Simulation summary

RuFeY₂O₇ [Imma]; HSE; calculated band gap 0.83 eV